DFT results

1. InNiCe [P-62m], element: Ni: PBEsol, harmonic lowest zone-centre optic phonon wavenumber calculated with PBEsol (negative when imaginary) 85 cm⁻¹, PBEsol maximum zone-center phonon frequency without the nonanalytic term 218 cm⁻¹, min ω_ph(q) over cell-doubling q (PBEsol, < 0 if imaginary) 46 cm⁻¹, largest imaginary phonon frequency from PBEsol (shown as negative, 0 if none) 0 cm⁻¹, maximum phonon frequency (PBEsol) 233 cm⁻¹, ⟨ω_ph⟩ from PBEsol 121 cm⁻¹